Compound & Space group & System & Theory & Remark & Result \\
\hline
trigonal ordered Cd$_{0.5}$Zn$_{0.5}$Se & P3m1 & Cr substituting for Zn & r²SCAN+rVV10 with HSE06 band edges & - & transition level above valence band (+1/0) 0.53 eV; transition level below conduction band (+1/0) 1.23 eV \\
orthorhombic hafnium oxide & Pca2$_{1}$ & complex of Sr substituting for Hf and Ti substituting for Hf & PBE0 & - & transition level above valence band (-2/-3) 4.57 eV; transition level above valence band (-3/-4) 6.10 eV \\
orthorhombic Ni$_{3}$Ta$_{2}$S$_{8}$ & Pbam & Ni on the Ta site & r²SCAN with HSE06 band edges & - & transition level above valence band (+1/0) 0.29 eV; transition level below conduction band (+1/0) 0.80 eV; transition level above valence band (0/-1) 0.93 eV; transition level below conduction band (0/-1) 0.16 eV \\
zinc-blende InAs & F-43m & Mg on In's site & HSE06 & - & transition level above valence band (0/-1) 0.02 eV; transition level below conduction band (0/-1) 0.40 eV \\
hexagonal ordered Sr$_{0.5}$Ca$_{0.5}$P & P$\bar{6}$2m & Se substituting for P, 4h position, fractional coordinates 1/3, 2/3, 0.31 & HSE06 & - & transition level above valence band (+1/0) 0.23 eV; transition level below conduction band (+1/0) 0.91 eV; transition level above valence band (0/-1) 0.49 eV; transition level below conduction band (0/-1) 0.65 eV \\
zinc-blende CdTe & F-43m & interstitial Te & r²SCAN+rVV10 with HSE06 band edges & - & transition level above valence band (+1/0) 0.36 eV; transition level below conduction band (+1/0) 1.21 eV \\
Mg2BrCl3 & R-3m & Pm on Mg's site, site 3a at 0 0 0 & HSE06 & 4f levels left out & transition level above valence band (+1/0) 4.88 eV; transition level below conduction band (+1/0) 1.64 eV; transition level above valence band (0/-1) 6.25 eV; transition level below conduction band (0/-1) 0.27 eV; transition level above valence band (-1/-2) 6.48 eV; transition level below conduction band (-1/-2) 0.04 eV \\
cubic ordered ZnSe$_{0.25}$S$_{0.75}$ & P$\bar{4}$3m & Se on the Zn site & HSE06 & - & transition level above valence band (+2/+1) 0.36 eV; transition level below conduction band (+2/+1) 2.70 eV; transition level above valence band (+1/0) 0.70 eV; transition level below conduction band (+1/0) 2.35 eV; transition level above valence band (0/-1) 2.19 eV; transition level below conduction band (0/-1) 0.87 eV \\